Simulation summary

At the PBEsol+D3 level, In2GaAlAs4 in R3m shows a cell volume V (hexagonal axes, 24 atoms) of 610.6 Å³ and a volume per atom of 25.44 Å³.

At the CHGNet 0.3.0 (machine-learned potential) level, rhombohedral VCuF6 in R-3, #148 shows a cell volume V (hexagonal axes) of 322.4 Å³, a number of formula units Z of 3 and a volume per atom of 13.43 Å³.

At the PBE+U level, hexagonal Mn5BaO7 in P63mc, #186 shows a cell volume V of 365.6 Å³, a number of formula units Z of 2 and a volume per atom of 14.06 Å³.

According to r2SCAN+U, rhombohedral CrFeCu2O4 in R-3m, #166 has a cell volume V (hexagonal axes, Z = 3) of 268.6 Å³ and a volume per atom of 11.19 Å³.

According to PBE+D3(BJ), trigonal Ga2In2Se3Te in P3m1, #156 has a cell volume V of 226.0 Å³ and a number of formula units Z of 1.

According to DFT-PBEsol, tetragonal Cu2IBr in P-4m2, #115 has a cell volume V of 95.44 Å³ and a number of formula units Z of 1.

According to DFT-PBEsol, rhombohedral Al3Ga4As7 in R3m, #160 has a cell volume V (hexagonal axes) of 957.8 Å³, a number of atoms in the cell of 42 and a volume per atom of 22.80 Å³.

At the SOGGA11 level, BaSnF6 in R-3 (remark: doubtful) shows a cell volume V (hexagonal axes) of 470.6 Å³ and a number of formula units Z of 3.